According to PBEsol, Zn4SnS5 (I4/mmm) has a lowest zone-centre optic mode frequency (negative when imaginary) of -74.80 cm^-1.

At the r2SCAN+rVV10 level, rhombohedral GaMg₂SbO₆ (R3) shows a cell volume per atom of 10.4 Å³ per atom.

At the r²SCAN level, monoclinic Bi₃O₄Cl (C2/c) shows a Bi-projected ⟨ωph⟩ of 107 cm^-1, an O-projected ⟨ωph⟩ of 374 cm^-1 and a Cl-projected ⟨ωph⟩ of 102 cm^-1.

At the r²SCAN level, monoclinic Ba₂CuAs₂O₈ (C2/m) (at 600 kelvin) shows a cutoff frequency for 50% of the phonon heat transport in 100 nm grains of 53 cm^-1 and a cutoff frequency for 90% of the phonon heat transport in 100 nm grains of 394 cm^-1.

According to r2SCAN+U, rhombohedral Fe₇MnSr₇BaO₂₄ (R3m) has a first-neighbor distance r(Fe–O) of 1.90 Å, a first-neighbor distance r(Mn–O) of 1.91 Å, a first-neighbor distance r(Sr–O) of 2.68 Å and a first-neighbor distance r(Ba–O) of 2.77 Å.

At the r2SCAN+U+rVV10 level, trigonal Cr₂NaRb₃Br₉ (P-3m1) shows a convex hull distance ΔE_hull of 36 meV atom⁻¹ and a density ρ of 4.09 g/cm^3.

At the r2SCAN with HSE06 band edges level, K vacancy in K3ErSi3O8(OH)2 (Pnma) (site 8d at 0.14 0.02 0.41) (remark: further charges may be stable) shows an unpaired electron number in the q = 0 state of 1 and an unpaired electron number in the q = -1 state of 0.00.

According to PBEsol, hexagonal Ni₆Ge₂Si (P-62m) (ε_biax = -2% in the (0001) plane) has a cell volume per atom of 11.4 Å³ per atom.

At the r²SCAN level, Rb2SrCd2O4 (C2/m) shows a convex hull distance ΔE_hull of 0.0 meV atom⁻¹, a cohesive energy (E_coh) of 3.51 eV atom⁻¹ and a density ρ of 5.07 g/cm^3.

According to r2SCAN+rVV10, tetragonal KGe₂Cl₅ (I4/mcm) has a magnitude of the Ge quadrupole coupling constant of 68.9 MHz and a frequency of the uppermost Ge NQR line of 11.2 MHz.

According to r2SCAN+U, Ag7FeF12 (R-3) has a calculated total gap width in the non-metallic spin channel of 1.86 eV.

According to r²SCAN, orthorhombic KRb₅F₇ (Cmcm) has a VBM offset between the two spin channels of 0.01 eV and a CBM offset between the two spin channels of 5.21 eV.